Computed values

HSE run on monoclinic PdTi7Ge16O48 [P2] finished: unit cell volume (Z = 1) = 923.0 Å³
SevenNet-l3i5 (machine-learned potential) run on Pb2YTaS6 [C2/m] finished: unit cell volume (Z = 2) = 494.9 Å³
GGA-PBEsol run on orthorhombic V2AuS4 [Imm2] finished: unit cell volume (Z = 2) = 255.0 Å³
r²SCAN run on cubic KGdAg4 [F-43m] finished: unit cell volume (24 atoms) = 541.7 Å³
GGA-PBEsol run on cubic perovskite sodium magnesium fluoride finished: unit cell volume (5 atoms) = 59.65 Å³
r²SCAN+U run on monoclinic KFeVO4 [Cc] finished: unit cell volume (Z = 4) = 470.1 Å³
r²SCAN+D3(BJ)-ATM run on La2GaSbTe6 [Cm] finished: unit cell volume (20 atoms) = 740.0 Å³, volume per atom = 37.00 Å³
GGA-PBEsol run on monoclinic SrCaCoAl [Cm] finished: unit cell volume (8 atoms) = 226.9 Å³, volume per atom = 28.37 Å³
r²SCAN run on monoclinic NiGa7Al24N32 [Cm] finished: unit cell volume = 1362 Å³, number of formula units Z = 2
r²SCAN run on hexagonal K3Nb3O6(BO3)2 [P-62m] finished: unit cell volume = 263.0 Å³, number of atoms in the cell = 20, volume per atom = 13.15 Å³
r²SCAN+rVV10 run on tetragonal La24MnPdCu22Bi32 [I-4] finished: unit cell volume (Z = 2) = 4056 Å³
r²SCAN+rVV10 run on monoclinic Se (selenium) [C2/m] finished: unit cell volume (6 atoms) = 135.3 Å³
GGA-PBE run on orthorhombic W2MoSi6 [C222] finished: unit cell volume = 244.7 Å³, number of formula units Z = 2
DFT-LDA run on zinc-blende cadmium sulfide finished: unit cell volume = 192.4 Å³, number of atoms in the cell = 8, volume per atom = 24.06 Å³
SevenNet-l3i5 (machine-learned potential) run on monoclinic Nb2O3 (niobium(III) oxide) [C2/c] finished: unit cell volume (20 atoms) = 232.1 Å³, volume per atom = 11.60 Å³
r²SCAN run on monoclinic PbBi2Zn2Ge4O14 [C2] finished: unit cell volume = 626.5 Å³, number of formula units Z = 2, volume per atom = 13.62 Å³
GGA-PBEsol run on AgSn2As3 [Cc] finished: unit cell volume (24 atoms) = 655.4 Å³
r²SCANh run on cubic PbZn26S27 [F-43m] finished: unit cell volume (216 atoms) = 4333 Å³
GGA-PBE run on monoclinic Y2TaNbO8 [C2] finished: unit cell volume = 301.2 Å³, number of formula units Z = 2
GGA-PBE run on orthorhombic Mn4FeSb5 [Cmcm] finished: unit cell volume (40 atoms) = 776.0 Å³
MACE-MPA-0 (machine-learned potential) run on rhombohedral BaAg2Al [R-3m] finished: unit cell volume (hexagonal axes) = 330.4 Å³, number of atoms in the cell = 12
r²SCAN+rVV10 run on tetragonal SnSiO4 [I-42m] finished: unit cell volume = 136.6 Å³, number of formula units Z = 2, volume per atom = 11.38 Å³
GGA-PBEsol run on B2 cobalt aluminide finished: unit cell volume (Z = 1) = 22.50 Å³
HSE run on rhombohedral Zr3N2 [R-3m] finished: unit cell volume (hexagonal axes, 15 atoms) = 215.5 Å³
HSE run on 3R-silver gallium oxide finished: unit cell volume (hexagonal axes) = 144.4 Å³, number of formula units Z = 3, volume per atom = 12.03 Å³
rev-vdW-DF2 run on orthorhombic ordered Ni5SiSe0.5S1.5 [Amm2] finished: unit cell volume (32 atoms) = 428.6 Å³, volume per atom = 13.39 Å³
r²SCAN run on cubic Ag26HgF27 [Fm-3m] finished: unit cell volume (216 atoms) = 3227 Å³
r²SCAN run on orthorhombic ordered Cd0.5Zn0.5O [Pmn2_1] finished: unit cell volume = 109.8 Å³, number of atoms in the cell = 8, volume per atom = 13.73 Å³
r²SCAN+rVV10 run on tetragonal LiSc2Zr3Pt4AuPb2Sn3 [I-4m2] finished: unit cell volume = 667.8 Å³, number of atoms in the cell = 32, volume per atom = 20.87 Å³
PET-OMat-S (machine-learned potential) run on orthorhombic ordered CdSe0.5S0.25Te0.25 [Amm2] finished: unit cell volume = 487.7 Å³, number of atoms in the cell = 16
MACE-MPA-0 (machine-learned potential) run on Mg7In [P-6m2] finished: unit cell volume = 182.5 Å³, number of atoms in the cell = 8
GGA-PBEsol run on Rb2NaIrO6 [Fm-3m] finished: unit cell volume = 598.2 Å³, number of formula units Z = 4, volume per atom = 14.96 Å³